DFT results

r²SCAN run on CoTi2Si2 [P4/mbm] finished: density of electronic states g(E) within roughly 0.2 eV on either side of the Fermi level = 0.461 states/eV per atom
r²SCAN run on W2RhIr [Pmm2] finished: occupation n_5d per W atom = 4.9, occupied W 5d band centre relative to EF = -2.87 eV, occupation n_4d per Rh atom = 8.1, occupied Rh 4d band centre relative to EF = -3.26 eV, occupation n_5d per Ir atom = 7.8, occupied Ir 5d band centre relative to EF = -3.62 eV
r²SCAN run on Ca2MgAu4Sn3 [P-4m2] finished: mean Bader atomic volume of calcium = 15.7 Å^3, mean Bader atomic volume of magnesium = 7.0 Å^3, mean Bader atomic volume of gold = 30.6 Å^3, mean Bader atomic volume of tin = 24.9 Å^3
r2SCAN+rVV10 run on Cs5AlH8 [I-4] finished: energy above hull (E_hull) = 107 meV atom⁻¹, energy of cohesion = 2.10 eV atom⁻¹, D_calc = 2.93 g cm⁻³
r²SCAN run on Ca6Al2O [C2/m] finished: average interband ε2 from 800 to 2500 nm = 12.4, average C_abs/V of a small sphere in water (λ = 700–1350 nm) = 6.0 μm² per μm³, average C_abs/V of a small sphere in water (λ = 400–700 nm) = 27.0 μm² per μm³
rMS-RPBEl run on Ni3Te4 [C2/m] (remark: doubtful: it includes the strain energy of another functional's geometry) finished: formation energy from the elements = -0.24 eV atom⁻¹
r²SCAN run on Ba8Be24O31 [P-6] finished: shear modulus = 79 GPa, E-modulus = 198 GPa
r²SCAN run on Au3Sb2 [P-3m1] finished: calculated SOC-corrected band gap = 0.00 eV